Computed values

When Nb3SeTe8 (space group C2/m, #12) ([100], [010] shear strain component = +3.38%) is calculated with TM, the computed band gap Eg is 0.00 eV.
We ran DFT (r2SCAN) on In6IrO12 (space group R-3, #148) and found that its bulk modulus B0 is 170 GPa.
When La4Mg3Ga (space group R-3m, #166) (uniaxial strain ∥ [1-100]: +3%) is calculated with DFT-PBEsol, the lowest zone-center optical phonon frequency (negative if imaginary) is 61.23 1/cm.
When TaFe2Al (space group P4/mmm, #123) is calculated with DFT (r2SCAN), the lowest zone-center optical phonon frequency (negative if imaginary) is 165.0 1/cm.
When Cu14ZnAl (space group Amm2, #38) is calculated with DFT (r2SCAN), the 3d orbital population per Cu atom (occupied states) is 9.8, the barycentre of the filled part of the Cu 3d band referenced to the Fermi energy is -3.13 eV, the 3d orbital population per Zn atom (occupied states) is 10, the barycentre of the filled part of the Zn 3d band referenced to the Fermi energy is -7.93 eV, the 3p orbital population per Al atom (occupied states) is 3.0 and the barycentre of the filled part of the Al 3p band referenced to the Fermi energy is -4.23 eV.
When Ba3In4O9 (space group R32) is calculated with DFT (r2SCAN), the ordinary refractive index is 2.059 and the refractive index for light polarized along the c axis is 2.107.
We ran DFT-PBEsol on PtCoCu6 (space group P4/mmm, #123) (biaxially strained by +2.4% in the (001) plane) and found that its a-axis lattice constant is 3.722 angstrom, its unit cell dimension c is 6.849 angstrom, its density is 11.12 g/cc, its ⟨dNN⟩ is 2.503 angstrom, its minimum first-shell coordination distance d_min of Cu is 2.477 angstrom and its distance from Cu to its farthest first-shell neighbor is 2.632 angstrom.
We ran Meep, on r2SCAN+rVV10 on Pr2BiN (space group P4/nmm, #129) and found that its wire-grid PER at 365 nm is 27.3 dB and its transmittance of the wire-grid polariser at a wavelength of 365 nm is 66 %.
We ran r2SCAN+rVV10 on Cs2CuHgCl6 (space group I4/mmm, #139) and found that its effective mass of electrons is 3.60 mₑ.
When Cs3La2PuS6 (space group C2/m) is calculated with r2SCAN+rVV10 shifted to the HSE06 gap, the index of refraction at 589 nm almost perpendicular to the ab-plane is 2.07, the refractive index at 589 nm for light polarized at 4° to a is 2.18 and the b-axis refractive index at 589 nm is 2.19.
When Cs2MoF5 (space group P4/mmm, #123) is calculated with DFT (r2SCAN) (remark: not the ground state), the formation energy per atom is -2.87 eV per atom.
We ran r2SCAN+rVV10 on amorphous Zr0.5Bi0.39Nb0.11O1.86 (remark: a learned potential made the glass) and found that its mean Born effective charge of bismuth is 4.26 e, its mean Born effective charge of niobium is 5.87 e, its mean Born effective charge of oxygen is -2.64 e and its mean Born effective charge of zirconium is 5.22 e.
We ran DFT (r2SCAN) on NiCo2Te4 (space group C2/m, #12) and found that its zz component of the Ni electric-field-gradient tensor in its principal axis system is -3.56 ×10²¹ V/m², its nickel electric field gradient (EFG) asymmetry parameter is 0.12, its absolute value of the nuclear quadrupole coupling constant of nickel is 13.9 MHz, its highest Ni NQR frequency is 6.98 MHz, its zz component of the Co electric-field-gradient tensor in its principal axis system is 1.17 ×10²¹ V/m² and its cobalt electric field gradient (EFG) asymmetry parameter is 0.23.
We ran DFT (r2SCAN) on SrPd2Ga5 (space group Immm) and found that its plasma frequency along the a axis is 5.7 eV, its plasma energy ħω_p in the b direction is 4.5 eV and its plasma energy along the c axis is 5.3 eV.
We ran DFT (r2SCAN) on PtSnO4 (space group I41md, #109) and found that its shear elastic modulus is 86.2 GPa, its Young's modulus is 230 GPa, its Poisson ratio is 0.33, its density is 9.10 g/cc, its bulk modulus under hydrostatic loading is 225 GPa and its universal anisotropy is 4.7.
We ran DFT (r2SCAN) on K3In(AsO4)2 (space group C2/m, #12) and found that its me*[010] is 0.38 mₑ, its electron effective mass along a is 0.47 mₑ and its conduction-band effective mass along c is 0.67 mₑ.